Computed values

rhombohedral MgLa₂GeO₆ in R3̄, #148, +2% uniaxial strain along [11-20] by HSE06 => calculated direct band gap 6.013 eV, strain energy per atom 3.510 meV per atom, stress along the uniaxial loading direction (positive for tension) 4.897 GPa
In (101) (I4/mmm)/Sr (0001) (P6₃/mmc) interface by r2SCAN+rVV10 => ideal work of separation 1.48 J/m2, shortest nearest-neighbor distance across the interface 3.30 Å, work function difference (In minus Sr) 1.22 eV
trigonal CaAlSnH in P3m1, #156 by r2SCAN => electron mass m* in the basal (ab) plane 0.20 m_0, electron effective mass along c 1.4 m_0
monoclinic thallium dihydrogen phosphate in P2₁/c, #14 by HSE06 => calculated band gap 5.52 eV
monoclinic KLiAgBr₃ in P2₁/m, #11 by r2SCAN+rVV10 shifted to the HSE06 gap => n(589 nm) at 38° from the a axis 1.83, refractive index at 589 nm at 20° to the c axis 1.85, refractive index at 589 nm for light polarized along b 1.86
LaNiCu2 in R-3m by mBEEF => electronic DOS in a window of about ±0.2 eV centered on the Fermi energy 0.799 states/eV per atom, ⟨vF⟩ 3.044 10⁵ m/s
beta-BaMo₂TeO₉ by HSE06 => calculated smallest valence-to-conduction band separation at the same k-point 4.17 eV, bandgap calculated with spin–orbit coupling (SOC) 4.07 eV, calculated lowest direct bandgap including spin-orbit interaction 4.14 eV
orthorhombic HfZrCo₂Zn in Imm2, #44 by r2SCAN => elastic constant C44 32.8 GPa, elastic constant C55 59.5 GPa, elastic constant C66 61.5 GPa
rhombohedral cesium hexafluoroaluminate in R3̄, #148 by r2SCAN shifted to the HSE06 gap => long-wavelength refractive index 1.49, high-frequency dielectric constant 2.22, index of refraction at 589 nm 1.50, long-wavelength Δn 0.000, double refraction for 589 nm light 0.000, Abbe number 91
a-Se-S-Sb (34 at.% S and 15 at.% Sb, balance Se) by r2SCAN+rVV10 => density 3.965 g cm⁻³, mean nearest-neighbour bond distance 2.394 Å
orthorhombic Y₅Sb₄Te in Immm, #71 by r2SCAN+rVV10, from the Fermi surface => direction-averaged plasma frequency 3.09 eV
tetragonal NaCaMgZrCo₃Si₃ in P4/nmm, #129 by r2SCAN => mean atomic volume 18.1 Å^3/atom
tetragonal CaMg₁₄NiO₁₆ in P4/mmm, #123 by r2SCAN+U shifted to the HSE06 gap => E_onset (direct absorption, α = 1/μm) 5.66 eV, calculated offset of the absorption onset above the band gap 0.13 eV, E_onset (direct absorption, α = 10/μm) 5.70 eV, linear absorption coefficient (direct transitions, 589 nm) 0.00 per μm, limiting efficiency of a 0.5-micrometre-thick solar cell based on the direct absorption spectrum 0.0 %
tetragonal CaOsPtSi₂ in I4̄m2, #119 by PBEsol => softest optical mode frequency at q = 0 (negative if unstable) 123.1 cm⁻¹
tetragonal HfNb₂Zn in P4/mmm, #123 by r2SCAN => CIE L* 80, redness (a*) 2, CIELAB b* 1, chroma C* 2
HfZrO4 in Pc, Sr on Hf's site next to Sr on Hf's site, an ordered alloy by HSE06 (remark: Sr_Hf–Sr_Hf(-4) can rearrange into a lower defect) => transition level (-4/-2) above Ev 1.67 eV, transition level (-4/-2) below Ec 3.91 eV
Sr2Bi2O2Se3 in C2/m, electrons by r2SCAN + SOC (remark: The undoped crystal's own electrons and holes change the coefficient by 10 μV/K or more up to 10¹⁸ per cm³ at 900 K, and the second set's often at heavier doping and lower temperature too. Those values hang on the gap, and on giving electrons and holes the same relaxation time. r2SCAN usually makes a gap too narrow. HSE06 gives these bands a gap of 1.24 eV) => Seebeck coefficient (1e+18 cm⁻³ doping, 600 K) -630 uV/K, Seebeck coefficient (1e+19 cm⁻³ doping, 600 K) -432 uV/K, Seebeck coefficient (1e+20 cm⁻³ doping, 600 K) -236 uV/K, Seebeck coefficient (1e+21 cm⁻³ doping, 600 K) -69 uV/K
rhombohedral Na₂MgCdCl₆ in R3, #146 by r2SCAN => ΔEf -1.88 eV per atom
chalcopyrite AgInS2 in I-42d by r2SCAN => E above hull 0.0 meV per atom, E_coh per atom 3.37 eV per atom, density 4.84 g cm⁻³; vs experiment: density 5 g/cm³ (chalcopyrite, X-ray)
tetragonal TaNb₁₄Sn in P4/mmm, #123 by r2SCAN => modulus of rigidity (G) 38.9 GPa, E 109 GPa, Poisson's ratio 0.39, density 9.09 g cm⁻³, hydrostatic bulk modulus 172 GPa, universal anisotropy index (5G_V/GR + KV/KR − 6) 0.55
Zr2FePdBi2 in I-42d by r2SCAN => dE_g/dP 5.5 meV/GPa, calculated hydrostatic deformation potential of the gap (dE_g/dlnV) -0.68 eV, calculated direct band gap deformation potential ∂Eg,dir/∂ln V -1.29 eV, hydrostatic bulk modulus 124 GPa
trigonal Cu₆Zn₂Al in P3̄m1, #164 by r2SCAN => ΔEf -0.13 eV per atom
γ-CsPbI3 in Pnma, +1% biaxial strain in the (001) plane by PBEsol => softest optical mode frequency at q = 0 (negative if unstable) 16.42 cm⁻¹
monoclinic In₂Sb₂SeSTe₄ in P2/m, #10 by LDA (remark: without LO-TO splitting) => highest-frequency Γ mode without LO–TO splitting 189 cm⁻¹
monoclinic BaSn₂F₆ in C2/c, #15 by r2SCAN => Ba 5p orbital occupancy per atom 5.9, band center ε_5p − E_VBM of occupied Ba states -10.80 eV, Sn 5s orbital occupancy per atom 1.6, band center ε_5s − E_VBM of occupied Sn states -3.11 eV, Sn 5p orbital occupancy per atom 0.9, band center ε_5p − E_VBM of occupied Sn states -2.99 eV
orthorhombic AuGe₄ in Ccce, #68, +2.4% biaxial strain in the (010) plane by HSE06 => calculated band gap 0.00 eV
orthorhombic Zr₃GeO in Cmcm, #63, neutral vacant Ge site, Ge-rich by r2SCAN => unrelaxed defect formation energy 4.00 eV, ΔM_tot 0.0 μB
amorphous Ge22Te62Se16 by r2SCAN with HSE06's shift (remark: a learned potential made the glass) => index of refraction at 1550 nm 4.137
monoclinic Sc₂O₂IBr in C2/m, #12 by r2SCAN+rVV10 => Vzz at the I nucleus -6.59 ×10²¹ V/m², EFG asymmetry parameter η at the I site 0.65, magnitude of the I quadrupole coupling constant 110 MHz, max. NQR freq. (I) 30.7 MHz, Vzz at the Br nucleus -9.94 ×10²¹ V/m², EFG asymmetry parameter η at the Br site 0.40
rhombohedral BiRe₃O₁₂ in R3c, #161 by r2SCAN => E above hull 0.0 meV per atom, E_coh per atom 5.33 eV per atom, density 4.38 g cm⁻³, formation energy E_f calculated with spin–orbit coupling (SOC) -1.589 eV per atom
β-gallium oxide in C2/m, #12, Br dopant on an O site, site 4i at 0.16 0 0.61 by DD-RSH-CAM (remark: further charges may be stable) => donor level (0/+1) above Ev 5.70 eV, donor level (0/+1) below Ec 0.03 eV
MnIrO6 in C2 by r2SCAN+rVV10 => depth of the monolayer valence band maximum below the vacuum level 8.27 eV, depth of the monolayer conduction band minimum below the vacuum level 7.95 eV, layer thickness d (between outermost atomic centres) 2.15 Å, repeat distance per layer in the bulk 4.49 Å, nearest atom-pair distance across the interlayer gap 2.80 Å